Compound  Symmetry  Case  Theory  Remark  Result
MgPt$_{2}$Au  I4/mmm  -  DFT-r2SCAN  -  CIELAB lightness 80; a* 2; b* (CIELAB color) 3; C*$_{ab}$ 4
NaCu2NpCl8  P-1  -  r2SCAN+rVV10  -  m$_{e}$* (DOS) 4.3 m0; 300 K effective density of conduction-band states N$_{C}$ 2.2e+20 cm^-3; spacing of the two lowest conduction bands in the spin channel of the CBM 0.83 eV; opposite-spin CB edge relative to the overall CB minimum 1.45 eV; hole effective mass m$_{h}$* 5.9 m0; DOS effective mass m*$_{DOS}$ (holes) 3.3 m0
Hf$_{6}$CoIr$_{5}$  P2/m  Mössbauer signal from 193Ir nuclei  DFT-r2SCAN  -  average isomer shift relative to Ir metal 1.36 mm/s
YAgAl  P31m  nickel substitutional on silver (next to 6 Al and 3 Y), 1 in 9  DFT-PBEsol  -  DOS within ~0.4 eV of E$_{F}$ 0.620 states/eV per atom
HfCrSi  Pnma  -  DFT-r2SCAN  -  per-axis rms displacement of Hf atoms from equilibrium at 0 K 0.029 Å; per-axis rms displacement of Cr atoms from equilibrium at 0 K 0.042 Å; per-axis rms displacement of Si atoms from equilibrium at 0 K 0.045 Å
CsBaAs  F-43m  -  DFT-r2SCAN  -  volume 45 Å^3/atom
CaScPt$_{2}$Ga$_{4}$  Amm2  -  DFT-r2SCAN  -  resistivity–mean free path product along the worst axis 19.1 ×10⁻¹⁶ Ω m²
Li$_{2}$InGaSe$_{4}$  I-4  -  PET-OMat-S+D3(BJ) (machine-learned potential)  -  lowest zone-center optical phonon frequency (negative if imaginary) 62.36 cm^-1
MnPtO3  R-3  -  DFT-PBEsol  -  volume 11 Å^3/atom
GaAlS$_{3}$  C2/m  -  r2SCAN+rVV10 shifted to the HSE06 gap  -  static refractive index n(0) 2.33; ε$_{inf}$ 5.45; refractive index at 589 nm 2.44; long-wavelength refractive-index anisotropy 0.142; Δn at 589 nm 0.152; Abbe number 17
C$_{5}$H$_{14}$AsF$_{3}$O$_{2}$P$_{2}$  P-1  -  r2SCAN+rVV10  -  hull distance 34 meV/atom; cohesive energy of the solid 4.07 eV atom⁻¹; ρ 1.96 g/cm3
Pd$_{15}$PtZn$_{4}$  P4/mmm  -  DFT-r2SCAN  -  NN Pd–Pd separation 2.73 Å; nearest-neighbour Pd–Zn distance 2.73 Å; nearest-neighbour Pd–Pt distance 2.74 Å
Hf$_{2}$AgC  Cmcm  -  DFT-r2SCAN  -  resistivity–mean free path product along the worst axis 34.2 ×10⁻¹⁶ Ω m²
tetragonal strontium hafnium oxide  I4/mcm  (110) face  r2SCAN+rVV10  from the mean of two faces 1.5 eV apart; about 1.8 eV more on a face of like energy; the crystal distorts in a learned potential  surface electron affinity at the semilocal level 0.69 eV; surface ionisation energy I at the semilocal level 5.40 eV
CaNi$_{2}$Pt$_{3}$  P6/mmm  -  DFT-r2SCAN  -  net magnetic moment μ 0.0 μ_B/atom
BiScS3  R3c  (11-26) surface  r2SCAN+rVV10  -  surface formation energy 0.7 J/m²
LuPt2Si  Pnma  -  DFT-r2SCAN  -  average Lu Bader charge 1.79 e; average Pt Bader charge -1.26 e; average Si Bader charge 0.73 e
CaTlSCl  R3m  -  rev-vdW-DF2  -  calculated direct gap E$_{g}$,dir 2.947 eV
LiRhAl$_{2}$  Fm-3m  -  DFT-r2SCAN  -  unscreened free-carrier plasma energy ħω_p 7.35 eV; energy of the lowest plasmon mode 18.61 eV; plasmonic quality factor −ε$_{1}$/ε$_{2}$ at 633 nm 2.1; α$_{s}$ (opaque sample) 29 %; visible light transmittance of a 10 nm film 61 %; average imaginary part of the interband relative permittivity (800–2500 nm) 18
ZrPt2Sn  P42/mmc  -  DFT-HSE06  -  DOS within ~0.4 eV of E$_{F}$ 0.424 states/eV per atom
Na$_{3}$Ga$_{3}$Te$_{2}$O$_{12}$ garnet  -  -  DFT-r2SCAN  -  average Na Bader charge 0.89 e; average Ga Bader charge 1.97 e; average Te Bader charge 3.52 e; average O Bader charge -1.30 e
ScZr2Ru  Imm2  -  DFT-r2SCAN  -  volume 20 Å^3/atom
RbTlZn$_{3}$O$_{4}$  C2  temperature: 300  DFT-r2SCAN  -  r2SCAN Boltzmann-transport lattice thermal conductivity κ$_{l}$ along the best-conducting direction at room temperature 1.68 W m-1 K-1; Tr(κ$_{L}$)/3 of the isotopically pure material at room temperature (BTE, r2SCAN functional) 1.31 W m-1 K-1; relative weight of four-phonon processes in the scattering of heat-conducting phonons at room temperature (r2SCAN Boltzmann transport) 9.9 %; phonon mean free path at which the normalized cumulative κ$_{L}$ reaches 0.5 (BTE with r2SCAN, T = 300 K) 19.1 nm; BTE-calculated LTC along the a axis at room temperature using r2SCAN 1.15 W m-1 K-1; lattice contribution to the thermal conductivity along b at room temperature (Boltzmann transport, r2SCAN meta-GGA) 1.09 W m-1 K-1
Ga$_{3}$AlN$_{4}$  Cm  at 300 K  DFT-r2SCAN  -  κ$_{L}$,a 120 W m-1 K-1; κ$_{L}$,b 160 W m-1 K-1; lattice thermal conductivity along [001] 140 W m-1 K-1